Simulation summary

When La2Pt3Ge (Pmm2) is calculated with DFT (r2SCAN) (remark: metallic, and in good metals electrons carry most of the heat), the bulk over shear modulus is 5.80, the longitudinal sound speed is 3.40 km/s, the transverse sound speed is 1.27 km/s, the mean sound speed is 1.45 km/s, the Debye temperature is 152 K and the minimum lattice thermal conductivity is 0.41 W/(m K). We ran a calculation of effective masses (r2SCAN on HSE06's structure, without spin-orbit coupling) on CaSc2O4 (Cmce) and found that its electron mass in the lightest direction is 0.57 mₑ, its electron mass in the heaviest direction is 0.96 mₑ, its density-of-states mass of the electrons is 0.67 mₑ, its electrons' distance to the next band at their edge is 0.54 eV, its electrons' least distance to the next band, among the states near their edge is 0.49 eV and its distance from the electrons' edge to the other spin's is 0.00 eV.